Measured properties

By experiment, one obtains for Pr (α) a Sommerfeld coefficient of 20 mJ/(mol K²).

By experiment, one obtains for Co0.3333TiS2 a Sommerfeld coefficient of 30 mJ/(mol K²).

Measurements on VC (nearly stoichiometric, composition closest to 1:1) yield a Sommerfeld coefficient of 3.14 mJ/(mol K²).

By experiment, one obtains for Zn (P63/mmc, hcp) a Sommerfeld coefficient of 0.653 mJ/(mol K²).